[HSE12] BaCu2Al3 [Cmcm]: average DOS within approximately ±0.4 eV of the Fermi level = 0.199 states/eV per atom
[DFT-PBEsol] rhombohedral Mo2NbHf3N6 [R3]: average DOS within approximately ±0.4 eV of the Fermi level = 0.269 states/eV per atom
[optB88-vdW] trigonal BiSnAu2 [P3m1], same cell size and shape as Cu2SnBi: average DOS within approximately ±0.4 eV of the Fermi level = 0.334 states/eV per atom
[DFT-HSE06] trigonal Al3ZnMg3Ge2 [P31m], neutral Zn antisite on the Al site (Zn_Al), simulation box of 27 atoms: average DOS within approximately ±0.4 eV of the Fermi level = 0.226 states/eV per atom
[DFT-PBEsol] rhombohedral Ag4LaCa2Ba [R-3m], neutral Ca antisite on the La site (Ca_La), simulation box of 32 atoms: average DOS within approximately ±0.4 eV of the Fermi level = 0.690 states/eV per atom
[DFT-PBEsol] TaIrCu3Ni [R3m]: average DOS within approximately ±0.4 eV of the Fermi level = 0.605 states/eV per atom, max. Γ phonon freq. (computed cell) = 417.3 cm^-1, E_mix (ref. TaIrCu4 and TaIrNi4, both F-43m) = 17.09 meV/atom
[DFT-PBEsol] C40 TiSi2, Cd replacing Si (Cd_Si), doped with 16.7% cadmium: average DOS within approximately ±0.4 eV of the Fermi level = 0.658 states/eV per atom
[DFT-r2SCAN] orthorhombic Co5MoWNb [Amm2], neutral Nb vacancy (V_Nb), simulation box of 32 atoms: average DOS within approximately ±0.4 eV of the Fermi level = 0.910 states/eV per atom, spin polarisation in the vicinity of the Fermi level = -23.55 %, net spin magnetic moment per cell = 20.54 μ_B, highest spin magnetic moment among all atomic sites = 1.623 μ_B
[DFT-r2SCAN] Ta2Ni2GeSi [Pmc21], Ga substituting for Si, 1 in 4: average DOS within approximately ±0.4 eV of the Fermi level = 0.551 states/eV per atom
[DFT-r2SCAN] Cu2ZnSnO4 [Pmm2], Ga substituting for Zn, 1 in 4: average DOS within approximately ±0.4 eV of the Fermi level = 0.138 states/eV per atom, spin polarisation in the vicinity of the Fermi level = -47.47 %, net spin magnetic moment per cell = 3.011 μ_B, highest spin magnetic moment among all atomic sites = 0.626 μ_B
[r2SCAN+D3(BJ)-ATM] AlB2-type ScB2 [P6/mmm]: average DOS within approximately ±0.4 eV of the Fermi level = 0.272 states/eV per atom
[DFT-r2SCAN] CoTl2GeO6 [R3], Sn substituting for Tl (site 2 of 2), 1 in 8: average DOS within approximately ±0.4 eV of the Fermi level = 0.063 states/eV per atom, spin polarisation in the vicinity of the Fermi level = -19.86 %, net spin magnetic moment per cell = 11.92 μ_B, highest spin magnetic moment among all atomic sites = 2.630 μ_B
[DFT-r2SCAN] Y6Al3O2 [I4/mmm]: average DOS within approximately ±0.4 eV of the Fermi level = 0.478 states/eV per atom, G_Hill = 31.72 GPa, E_Hill = 82.59 GPa, stiffness matrix element C11 = 116.0 GPa, stiffness matrix element C12 = 57.31 GPa, stiffness matrix element C13 = 45.56 GPa
[DFT-HSE06] Ti6PtGe2 [P-62m], neutral Pt-on-Ti antisite (13-fold site), 27-atom cell: average DOS within approximately ±0.4 eV of the Fermi level = 0.647 states/eV per atom
[DFT-PBEsol] monoclinic Cu2AgO4 [C2/c], Pt replacing Cu (Pt_Cu), 1-in-8 replacement: average DOS within approximately ±0.4 eV of the Fermi level = 0.397 states/eV per atom
[DFT-r2SCAN] tetragonal Zn2Ru4VNb [P4/mmm], 1/1 superlattice: average DOS within approximately ±0.4 eV of the Fermi level = 0.593 states/eV per atom